DFT results

Calculations on Rb$_4$VTe$_4$ [P4$_2$/nmc] with r2SCAN+rVV10 yield an electrons per atom (filled shells, Rb 4p) of 6.0, a band centre from the valence band top (filled shells, Rb 4p) of -11.43 eV, an electrons per atom (filled shells, V 3d) of 3.7, a band centre from the valence band top (filled shells, V 3d) of -1.89 eV, an electrons per atom (filled shells, Te 5s) of 1.8 and a band centre from the valence band top (filled shells, Te 5s) of -10.13 eV.
With r2SCAN, we obtain for ScCoSi [Pnma] an elastic constant (C11) of 222 GPa, an elastic constant (C12) of 49.6 GPa, an elastic constant (C13) of 89.9 GPa, an elastic constant (C22) of 272 GPa, an elastic constant (C23) of 93.6 GPa and an elastic constant (C33) of 187 GPa.
With HSE06+SOC, we obtain for zirconium(IV) sulfide [P6$_3$mc] a undoped Seebeck coefficient (900 K) of -126 μV/K.
With PET-OMAD-S (machine-learned potential), we obtain for AgPd$_3$Al$_3$ [Imm2] a bulk modulus of 130 GPa.